First-principles data

1. SrYSi4N7 (P63mc, no. 186): r2SCAN+rVV10 volume of the unit cell 306.0 Å³, number of formula units Z 2, volume per atom 11.77 Å³